Compound, Space group, Theory, Result
monoclinic C4H10F4PbS2, No. 14, r²SCAN+rVV10+SOC, unit cell volume (Z = 4) 879.2 Å³
Sc2LaAlO6, R3, MACE-MPA-0 (machine-learned potential), cell volume V (hexagonal axes) 367.3 Å³; number of atoms in the cell 30; volume per atom 12.24 Å³
ScTiO3, R32, r²SCAN, "conventional cell volume (hexagonal axes, 30 atoms) 332.1 Å³"
Li2LaCuAs2, P3m1, r²SCAN, volume of the unit cell 109.2 Å³; number of atoms in the cell 6; volume per atom 18.20 Å³